DFT results

Compound; Space group; Functional; Unit cell volume [Å³]; Number of formula units Z
B1 P1; P6̄m2; GFN1-xTB (tight binding); 63.55; 2